With r²SCAN, we obtain for Sc3Co2Si7 [Cmmm] a states at the Fermi level per eV per atom of its element (Sc 3d) of 0.64, a states at the Fermi level per eV per atom of its element (Co 3d) of 0.68 and a states at the Fermi level per eV per atom of its element (Si 3p) of 0.25.

Calculations on MnTi5N6 [C2/m] with r²SCAN yield a states at the Fermi level per eV per atom of its element (Mn 3d) of 0.23, a states at the Fermi level per eV per atom of its element (Ti 3d) of 0.73 and a states at the Fermi level per eV per atom of its element (N 2p) of 0.11.

Calculations on RhAu2Zn [P4/mmm] with r²SCAN yield a states at the Fermi level per eV per atom of its element (Rh 4d) of 1.19, a states at the Fermi level per eV per atom of its element (Au 5d) of 0.16 and a states at the Fermi level per eV per atom of its element (Zn 3d) of 0.008.

Calculations on Ca3YTi4O12 [Pm] with r²SCAN+U yield a states at the Fermi level per eV per atom of its element (Ca 3d) of 0.014, a states at the Fermi level per eV per atom of its element (Y 4d) of 0.022, a states at the Fermi level per eV per atom of its element (Ti 3d) of 0.70 and a states at the Fermi level per eV per atom of its element (O 2p) of 0.022.

Calculations on MgGa5 [C2/m] with r²SCAN yield a states at the Fermi level per eV per atom of its element (Ga 4s) of 0.095 and a states at the Fermi level per eV per atom of its element (Ga 4p) of 0.28.

With r²SCAN, we obtain for LaAgGa5 [P4/mmm] a states at the Fermi level per eV per atom of its element (La 5d) of 0.41, a states at the Fermi level per eV per atom of its element (La 4f) of 0.17, a states at the Fermi level per eV per atom of its element (Ag 4d) of 0.092, a states at the Fermi level per eV per atom of its element (Ga 4s) of 0.087 and a states at the Fermi level per eV per atom of its element (Ga 4p) of 0.32.

Calculations on LaCu2Ga3 [P6/mmm] with r²SCAN yield a states at the Fermi level per eV per atom of its element (La 5d) of 0.55, a states at the Fermi level per eV per atom of its element (La 4f) of 0.089, a states at the Fermi level per eV per atom of its element (Cu 3d) of 0.082, a states at the Fermi level per eV per atom of its element (Ga 4s) of 0.066 and a states at the Fermi level per eV per atom of its element (Ga 4p) of 0.20.

Calculations on CsCl-type GdAl [Pm-3m] with r²SCAN yield a states at the Fermi level per eV per atom of its element (Gd 5d) of 0.18, a states at the Fermi level per eV per atom of its element (Gd 4f) of 0.027 and a states at the Fermi level per eV per atom of its element (Al 3p) of 0.11.

With r²SCAN+U+rVV10, we obtain for Ag5CuBr8 [I-4] a states at the Fermi level per eV per atom of its element (Ag 4d) of 0.63, a states at the Fermi level per eV per atom of its element (Cu 3d) of 1.35 and a states at the Fermi level per eV per atom of its element (Br 4p) of 0.84.

With r²SCAN, we obtain for Zr8Fe2Pd [C2/m] a states at the Fermi level per eV per atom of its element (Zr 4d) of 0.77, a states at the Fermi level per eV per atom of its element (Fe 3d) of 0.52 and a states at the Fermi level per eV per atom of its element (Pd 4d) of 0.27.

With r²SCAN, we obtain for FeRu6Ga5 [Cmmm] a states at the Fermi level per eV per atom of its element (Fe 3d) of 0.42, a states at the Fermi level per eV per atom of its element (Ru 4d) of 1.36, a states at the Fermi level per eV per atom of its element (Ga 4s) of 0.012 and a states at the Fermi level per eV per atom of its element (Ga 4p) of 0.12.

Calculations on CaLaPt8B2 [P6/mmm] with r²SCAN yield a states at the Fermi level per eV per atom of its element (Ca 3d) of 0.089, a states at the Fermi level per eV per atom of its element (La 5d) of 0.12, a states at the Fermi level per eV per atom of its element (La 4f) of 0.027, a states at the Fermi level per eV per atom of its element (Pt 5d) of 0.30 and a states at the Fermi level per eV per atom of its element (B 2p) of 0.13.

With r²SCAN, we obtain for VPt9Ga2 [P4/mmm] a states at the Fermi level per eV per atom of its element (V 3d) of 0.86, a states at the Fermi level per eV per atom of its element (Pt 5d) of 0.71, a states at the Fermi level per eV per atom of its element (Ga 4s) of 0.044 and a states at the Fermi level per eV per atom of its element (Ga 4p) of 0.12.

Calculations on NiCo3Se8 [C2/m] with r²SCAN+rVV10 yield a states at the Fermi level per eV per atom of its element (Ni 3d) of 0.18, a states at the Fermi level per eV per atom of its element (Co 3d) of 0.60 and a states at the Fermi level per eV per atom of its element (Se 4p) of 0.52.

Calculations on HfAs2 [I4/mcm] with r²SCAN yield a states at the Fermi level per eV per atom of its element (Hf 5d) of 0.23, a states at the Fermi level per eV per atom of its element (As 4s) of 0.005 and a states at the Fermi level per eV per atom of its element (As 4p) of 0.084.

Calculations on ZrPt2Zn [Fm-3m] with r²SCAN yield a states at the Fermi level per eV per atom of its element (Zr 4d) of 0.68, a states at the Fermi level per eV per atom of its element (Pt 5d) of 0.31 and a states at the Fermi level per eV per atom of its element (Zn 3d) of 0.006.

Calculations on La7Pt5In6Ge3 [P-6] with r²SCAN yield a states at the Fermi level per eV per atom of its element (La 5d) of 0.64, a states at the Fermi level per eV per atom of its element (La 4f) of 0.062, a states at the Fermi level per eV per atom of its element (Pt 5d) of 0.12, a states at the Fermi level per eV per atom of its element (In 5s) of 0.014, a states at the Fermi level per eV per atom of its element (In 5p) of 0.41 and a states at the Fermi level per eV per atom of its element (Ge 4s) of 0.007.

Calculations on Na3YF7 [Cm] with r²SCAN yield a states at the Fermi level per eV per atom of its element (Y 4d) of 0.003 and a states at the Fermi level per eV per atom of its element (F 2p) of 0.10.

Calculations on AuInGa2 [R3m] with r²SCAN yield a states at the Fermi level per eV per atom of its element (Au 5d) of 0.083, a states at the Fermi level per eV per atom of its element (In 5s) of 0.12, a states at the Fermi level per eV per atom of its element (In 5p) of 0.22, a states at the Fermi level per eV per atom of its element (Ga 4s) of 0.094 and a states at the Fermi level per eV per atom of its element (Ga 4p) of 0.29.

Calculations on Hf2MnGe2 [C2/m] with r²SCAN yield a states at the Fermi level per eV per atom of its element (Hf 5d) of 0.44, a states at the Fermi level per eV per atom of its element (Mn 3d) of 0.51, a states at the Fermi level per eV per atom of its element (Ge 4s) of 0.007 and a states at the Fermi level per eV per atom of its element (Ge 4p) of 0.078.

Calculations on PdAu5Zn6 [Cmmm] with r²SCAN yield a states at the Fermi level per eV per atom of its element (Pd 4d) of 0.17, a states at the Fermi level per eV per atom of its element (Au 5d) of 0.058 and a states at the Fermi level per eV per atom of its element (Zn 3d) of 0.005.

Calculations on PuTa4O11 [P6322] with r²SCAN+U yield a states at the Fermi level per eV per atom of its element (Pu 6d) of 0.076, a states at the Fermi level per eV per atom of its element (Pu 5f) of 1.29, a states at the Fermi level per eV per atom of its element (Ta 5d) of 0.65 and a states at the Fermi level per eV per atom of its element (O 2p) of 0.029.

Calculations on Ca6Pd2Ag [Immm] with r²SCAN yield a states at the Fermi level per eV per atom of its element (Ca 3d) of 0.48, a states at the Fermi level per eV per atom of its element (Pd 4d) of 0.097 and a states at the Fermi level per eV per atom of its element (Ag 4d) of 0.036.

Calculations on Cs2HgI [Cmcm] with r²SCAN+rVV10 yield a states at the Fermi level per eV per atom of its element (Hg 5d) of 0.004 and a states at the Fermi level per eV per atom of its element (I 5p) of 0.022.

With r²SCAN, we obtain for ThAsSe [P4/nmm] a states at the Fermi level per eV per atom of its element (Th 6d) of 0.29, a states at the Fermi level per eV per atom of its element (Th 5f) of 0.32, a states at the Fermi level per eV per atom of its element (As 4s) of 0.023, a states at the Fermi level per eV per atom of its element (As 4p) of 0.25 and a states at the Fermi level per eV per atom of its element (Se 4p) of 0.032.

Calculations on Ba3As4P [Pnma] with r²SCAN+rVV10 yield a states at the Fermi level per eV per atom of its element (Ba 5d) of 0.041, a states at the Fermi level per eV per atom of its element (As 4s) of 0.006, a states at the Fermi level per eV per atom of its element (As 4p) of 0.11 and a states at the Fermi level per eV per atom of its element (P 3p) of 0.12.

With r²SCAN, we obtain for LaMg11Zn [C2/m] a states at the Fermi level per eV per atom of its element (La 5d) of 1.07, a states at the Fermi level per eV per atom of its element (La 4f) of 0.088 and a states at the Fermi level per eV per atom of its element (Zn 3d) of 0.003.

With r²SCAN, we obtain for Ca2MgPt4Sb3 [P-4m2] a states at the Fermi level per eV per atom of its element (Ca 3d) of 0.32, a states at the Fermi level per eV per atom of its element (Pt 5d) of 0.31, a states at the Fermi level per eV per atom of its element (Sb 5s) of 0.048 and a states at the Fermi level per eV per atom of its element (Sb 5p) of 0.43.

Calculations on ScHfMn4 [F-43m] with r²SCAN yield a states at the Fermi level per eV per atom of its element (Sc 3d) of 0.60, a states at the Fermi level per eV per atom of its element (Hf 5d) of 0.67 and a states at the Fermi level per eV per atom of its element (Mn 3d) of 0.44.

Calculations on WCr2Al [Fm-3m] with r²SCAN yield a states at the Fermi level per eV per atom of its element (W 5d) of 0.059, a states at the Fermi level per eV per atom of its element (Cr 3d) of 0.12 and a states at the Fermi level per eV per atom of its element (Al 3p) of 0.017.

Calculations on Y8Ge3Te4S [R-3m] with r²SCAN+rVV10 yield a states at the Fermi level per eV per atom of its element (Y 4d) of 0.44, a states at the Fermi level per eV per atom of its element (Ge 4s) of 0.002, a states at the Fermi level per eV per atom of its element (Ge 4p) of 0.082, a states at the Fermi level per eV per atom of its element (Te 5s) of 0.002, a states at the Fermi level per eV per atom of its element (Te 5p) of 0.062 and a states at the Fermi level per eV per atom of its element (S 3p) of 0.034.

Calculations on Ho7Rh3 [P63mc] with r²SCAN yield a states at the Fermi level per eV per atom of its element (Ho 5d) of 0.63 and a states at the Fermi level per eV per atom of its element (Rh 4d) of 0.15.